DFT results

Compound & Space group & System & Functional & Surface ionization energy [eV] \\
\hline
Ca$_{2}$BiF & P2$_{1}$/c, no. 14 & (110) surface plane, 10.6 Å film & r2SCAN+D3(BJ)-ATM & 4.01 \\
CaZnF$_{4}$ & I4$_{1}$/a, no. 88 & (101) surface plane, outermost layer F, subsurface Ca, from the bulk band edges & hybrid DFT (HSE06) & 8.54 \\